Calculated properties

| formula | symmetry | case | functional | remark | result |
|---|---|---|---|---|---|
| Li2SnP6O18 | P1 | - | r2SCAN | - | E_form -2.3 eV/atom |
| SrRuO4 | I41/a | - | PBEsol+U | - | high-frequency relative permittivity 4.92; ionic dielectric constant 20.1; optical index n 2.22; refractive index anisotropy (Δn) 0.020; electronic zero-frequency reflectivity R(0) 0.143; electronic polarisability 11.6 Å³ per formula unit |
| film of cubic TlBr (100) on tetragonal MgH2 (100) | - | - | r2SCAN+rVV10 | - | work of separation W_sep 0.146 J/m2; smallest cross-interface atomic separation 2.69 angstrom; interface dipole (ID) 0.0152 eV |
| Sc2O2Te | I4/mmm | - | HSE06 + spin-orbit coupling | - | Seebeck coefficient S of the undoped material at room temperature 526 μV K⁻¹; Seebeck coefficient S of the undoped material at 600 K 306 μV K⁻¹; Seebeck coefficient S of the undoped material at 900 K 232 μV K⁻¹ |
| In2Al2P3Sb | R3m | - | r2SCAN | - | lowest zone-centre optic mode frequency (negative when imaginary) 44.80 cm-1 |
| La6Cu2SiGeSe14 | P3 | -3.6% uniaxial strain along [1-100] | PBEsol | - | E(ε) − E(0) 8.098 meV/atom; longitudinal stress in uniaxial tension (+) or compression (−) -2.929 GPa |
| HoCd2 | P6/mmm | - | r2SCAN | - | bare Drude plasma energy 5.53 eV; lowest principal unscreened plasma frequency 4.84 eV; position of the lowest plasmon resonance 7.52 eV; −Re(ε)/Im(ε) at a wavelength of 633 nm 0.63; solar absorptance at zero transmittance 41 %; T_vis of a 10 nm film 44 % |
| Ca3Zn3Te2O12 | Ia-3d | Li on Ca's site | DD-RSH-CAM | further charges may be stable | (0/−) CTL above the VBM 2.25 eV; (0/−) CTL below the CBM 3.76 eV |
| strontium orthoplumbate | Pbam | at T = 300 K | r2SCAN | - | phononic part of the thermal conductivity for heat flow along the crystallographic a axis 5.9 W m-1 K-1; κ_L along b 6.0 W m-1 K-1; lattice thermal conductivity along the c axis 8.9 W m-1 K-1 |
| AgTaO3/YScO3 heterojunction on La0.5Bi0.5ScO3(001) | - | - | a dielectric-dependent hybrid + spin-orbit coupling | - | valence band offset E_v(AgTaO3) − E_v(YScO3) 0.628 eV; theoretical band gap of AgTaO3 3.168 eV; theoretical band gap of YScO3 6.334 eV |
| Ta4Nb3Mn | P4/mmm | - | r2SCAN | - | PDOS(E_F) of tantalum 5d orbitals per eV per atom of Ta 0.82; PDOS(E_F) of niobium 4d orbitals per eV per atom of Nb 1.06; PDOS(E_F) of manganese 3d orbitals per eV per atom of Mn 0.62 |
| NaCaSiO3(OH) | P21 | at T = 300 K | r2SCAN | - | median velocity of the phonons responsible for heat conduction 3.5 km/s |
| Ba3Ta2TiO9 | P-3m1 | S atom occupying an O lattice site (SO) (next to 2 Ta), substitution level 1/27 | r2SCAN | - | density of states within about 0.4 eV of the Fermi energy 0.257 states/eV per atom |
| Au2SnS3 | Cmc21 | - | r2SCAN+rVV10 | - | slope of E_g versus pressure -66.1 meV/GPa; theoretical V(dE_g/dV) 1.33 eV; theoretical volume deformation potential of the minimum direct band gap 1.25 eV; bulk modulus under hydrostatic loading 20.2 GPa |
| ordered Ba0.75Sr0.25O | Cmmm | - | r2SCAN | - | conduction-band density-of-states effective mass 0.65 m0; 300 K effective density of conduction-band states N_C 1.3e+19 cm⁻³; energy distance from the lowest conduction band to the next 0.08 eV; hole effective mass 1.0 m0; valence-band density-of-states effective mass 3.3 m0; N_v at room temperature 1.5e+20 cm⁻³ |
| film of pyrochlore Ca2Ta2O7 (110) on cubic CdS (110) | - | - | r2SCAN+rVV10 | - | work of separation W_sep 0.43 J/m2; smallest cross-interface atomic separation 2.26 angstrom; interface dipole (ID) -0.29 eV |